DFT results

Crystal; Space group; Case; Functional; Remark; Surface energy [J/m2]
CaIrO3; Pnma; (100) surface, ending in 2 O over Ca; r²SCAN; -; 1.54
(013)-oriented As1 In3 S2 surface; No. 71; -; r²SCAN; -; 0.23
(10-11)-oriented Ba1 Fe6 Ir2 Sb24 Th1 surface; No. 148; spin polarization neglected; r²SCAN; may be polar; 0.89
CoNi; R-3m; (01-12) surface; r²SCAN; -; 2.23